monoclinic ordered YTa0.5Nb0.5O4 [P2] by HSEsol+SOC → calculated energy gap 5.22 eV
tetragonal BeZnO2 [I-42d] by HSE06 → calculated energy gap 4.62 eV
hexagonal BaBr2 [P-62m] by PBE0 → calculated energy gap 5.68 eV
monoclinic Cs5H3Br2 [C2/m] by HSE06 → calculated energy gap 3.83 eV
hexagonal PuF3 [P6_3/mmc] by HSE06 → calculated energy gap 3.74 eV
orthorhombic IrMoNb6 [Amm2] by r2SCAN → calculated energy gap 0.00 eV
rhombohedral Al3NiTa2 [R-3m] by r2SCAN → calculated energy gap 0.00 eV
trigonal ordered Ga0.625Al0.375Se0.875S0.125 [P3m1] by HSE06+D3 → calculated energy gap 1.82 eV